DFT results

crystal, system, functional, metastable transition level above valence band (+3/+2) [eV]
cassiterite (SnO2), pair made of substitutional N on the O site and the H interstitial, r²SCAN, -0.61